compound & space group & method & plasma frequency [eV] & rms Fermi velocity [×10⁵ m/s] & resistivity times mean free path [×10⁻¹⁶ Ω m²] & lowest plasma frequency [eV] & highest plasma frequency [eV] & resistivity times mean free path along best axis [×10⁻¹⁶ Ω m²] \\
\hline
Co2Fe & P4/mmm & DFT-r2SCAN & 6.90 & 5.31 & 7.75 & 6.81 & 7.07 & 7.37 \\
ordered Sr0.5Ca0.5MgAu2 & R-3m & DFT-r2SCAN & 5.60 & 8.16 & 13.5 & 3.82 & 6.30 & 10.9 \\
In2Sn9Sr3 & Immm & DFT-r2SCAN & 4.06 & 6.78 & 21.9 & 3.30 & 4.87 & 15.9 \\
BaLa2Rh9 & R-3m & DFT-r2SCAN & 3.43 & 2.90 & 13.4 & 2.90 & 3.66 & 12.5 \\
Cu2Sb2Y & Cmcm & DFT-r2SCAN & 4.19 & 7.78 & 24.6 & 1.72 & 5.02 & 17.8 \\
Ag3Cl2F6Pt & C2/m & DFT-r2SCAN & 1.62 & 1.87 & 37.7 & 1.05 & 2.03 & 27.0 \\
B2Fe5Y & Immm & DFT-r2SCAN & 4.09 & 4.51 & 14.0 & 3.72 & 4.27 & 12.8 \\
Au3InPd & Cmcm & DFT-r2SCAN & 6.50 & 10.3 & 12.6 & 5.49 & 7.20 & 10.5 \\